Calculated properties

| Compound | Space group | Functional | Result |
|---|---|---|---|
| ordered GeS0.2Se0.8 | No. 12 | HSE12s | volume of the unit cell (20 atoms) 433.4 Å³; volume per atom 21.67 Å³ |
| MgMoF6 | No. 225 | r2SCAN | unit cell volume 482.3 Å³; number of formula units Z 4; volume per atom 15.07 Å³ |
| strontium diiodide | No. 62 | r2SCAN | volume of the unit cell 526.8 Å³; number of atoms in the cell 12; volume per atom 43.90 Å³ |
| ZnGeS2 | No. 156 | vdW-DF3-opt1 | unit-cell volume 80.46 Å³; number of atoms in the cell 4 |
| EuCoNiBi2 | No. 129 | PBE+U | cell volume (Z = 2) 225.4 Å³ |
| Sc2InGaN4 | No. 65 | WC | unit cell volume 179.0 Å³; number of formula units Z 2 |
| NiAs-type BiNi | - | MACE-MPA-0 (machine-learned potential) | cell volume V 79.76 Å³; number of formula units Z 2 |
| K3SeO4F | No. 140 | PET-OMat-S (machine-learned potential) | cell volume V (Z = 4) 650.1 Å³ |
| LiHg2TlTe4 | I-42m | r²SCANh | volume of the unit cell 552.7 Å³; number of formula units Z 2; volume per atom 34.55 Å³ |
| TiSn2O4 | P42/mbc | r²SCAN+rVV10 | volume of the conventional unit cell (28 atoms) 424.5 Å³ |
| Ti2ReAl | No. 225 | PBEsol | volume of the conventional unit cell 241.4 Å³; number of formula units Z 4; volume per atom 15.09 Å³ |
| Zr5IrIn4 | No. 123 | r2SCAN | volume of the conventional unit cell (Z = 1) 210.6 Å³ |